* Pd₄AgB in No. 71: r2SCAN plasma energy ħω_p 4.14 eV, root-mean-square Fermi velocity 5.64 ×10⁵ m/s, ρ·λ 17.0 ×10⁻¹⁶ Ω m², lowest plasma frequency ω_p 4.05 eV, plasma frequency along the direction where it is highest 4.23 eV, figure of merit ρλ along the optimal transport axis 16.4 ×10⁻¹⁶ Ω m²
* EuPd2Al3 in P6/mmm: r2SCAN plasma energy ħω_p 3.87 eV, root-mean-square Fermi velocity 3.87 ×10⁵ m/s, ρ·λ 15.8 ×10⁻¹⁶ Ω m², lowest plasma frequency ω_p 3.47 eV, plasma frequency along the direction where it is highest 4.56 eV, figure of merit ρλ along the optimal transport axis 12.2 ×10⁻¹⁶ Ω m²
* TiV₃ in No. 129: r2SCAN plasma energy ħω_p 3.41 eV, root-mean-square Fermi velocity 2.35 ×10⁵ m/s, ρ·λ 11.4 ×10⁻¹⁶ Ω m², lowest plasma frequency ω_p 1.96 eV, plasma frequency along the direction where it is highest 3.94 eV, figure of merit ρλ along the optimal transport axis 8.56 ×10⁻¹⁶ Ω m²
* Co₂Ni₅Rh in No. 55: r2SCAN plasma energy ħω_p 4.99 eV, root-mean-square Fermi velocity 3.73 ×10⁵ m/s, ρ·λ 10.7 ×10⁻¹⁶ Ω m², lowest plasma frequency ω_p 4.60 eV, plasma frequency along the direction where it is highest 5.29 eV, figure of merit ρλ along the optimal transport axis 9.68 ×10⁻¹⁶ Ω m²
* TiCo₃Ir₂Al₂ in No. 115: r2SCAN plasma energy ħω_p 3.32 eV, root-mean-square Fermi velocity 4.47 ×10⁵ m/s, ρ·λ 22.7 ×10⁻¹⁶ Ω m², lowest plasma frequency ω_p 2.21 eV, plasma frequency along the direction where it is highest 3.76 eV, figure of merit ρλ along the optimal transport axis 18.8 ×10⁻¹⁶ Ω m²
* TiRhIrIn in No. 119: r2SCAN plasma energy ħω_p 4.61 eV, root-mean-square Fermi velocity 6.75 ×10⁵ m/s, ρ·λ 15.8 ×10⁻¹⁶ Ω m², lowest plasma frequency ω_p 1.87 eV, plasma frequency along the direction where it is highest 7.53 eV, figure of merit ρλ along the optimal transport axis 5.97 ×10⁻¹⁶ Ω m²
* CaPd₆Bi in No. 123: r2SCAN plasma energy ħω_p 3.76 eV, root-mean-square Fermi velocity 6.12 ×10⁵ m/s, ρ·λ 22.9 ×10⁻¹⁶ Ω m², lowest plasma frequency ω_p 3.69 eV, plasma frequency along the direction where it is highest 3.88 eV, figure of merit ρλ along the optimal transport axis 22.7 ×10⁻¹⁶ Ω m²
* CoRh6Pt5 in Immm: r2SCAN plasma energy ħω_p 5.22 eV, root-mean-square Fermi velocity 3.53 ×10⁵ m/s, ρ·λ 7.11 ×10⁻¹⁶ Ω m², lowest plasma frequency ω_p 5.16 eV, plasma frequency along the direction where it is highest 5.29 eV, figure of merit ρλ along the optimal transport axis 6.85 ×10⁻¹⁶ Ω m²